Computed values

Ag1 Cu4 Ta1 (space group No. 216) was studied in DFT-PBEsol, where its lowest optical-branch frequency at the BZ center (negative for an imaginary mode) equals 103.3 cm^-1.

O4 Te1 Zn1 (space group No. 13) (at 12 GPa) was studied in DFT-HSE06, where its lowest optical-branch frequency at the BZ center (negative for an imaginary mode) equals 139.5 cm^-1.

Al1 Co2 Zr2 (space group No. 71) was studied in DFT-PBEsol, where its lowest optical-branch frequency at the BZ center (negative for an imaginary mode) equals 131.8 cm^-1.

Within PET-OMAD-S (machine-learned potential), Pb1 S5 Sr4 (space group No. 139) is found to have a lowest optical-branch frequency at the BZ center (negative for an imaginary mode) of 36.76 cm^-1.